First-principles data

With PBEsol, we obtain for In₄P₃Bi (I4̄2m) a min. optical phonon freq. at Γ (imag. as negative) of 43.40 cm-1, a constant-pressure heat capacity (Cp) at 300 K of 186.00 J/(mol K) and a S_298.15 of 298.08 J/(mol K).